First-principles data

With r2SCAN meta-GGA, we obtain for Ti₄In₂CN in P3̄m1 a mean Bader charge on titanium atoms of 1.45 e, a mean Bader charge on indium atoms of -0.85 e, a mean Bader charge on carbon atoms of -2.12 e and a mean Bader charge on nitrogen atoms of -1.97 e.
Calculations on Cr₄AlB₄ in Immm with DFT (PBEsol) yield a volume of 8.8 A^3/atom.
With r²SCAN+U, we obtain for CrTiO3 in P1 a stiffness matrix element C45 of 2.8 GPa, a stiffness matrix element C46 of 1.3 GPa and a stiffness matrix element C56 of -13.2 GPa.
With r²SCAN+rVV10, we obtain for Na₂LiPuI₆ in R3 a Pu-site μ_spin magnitude (incl. SOC) of 4.75 μB and a total m_s (with SOC) of 4.87 μB per formula unit.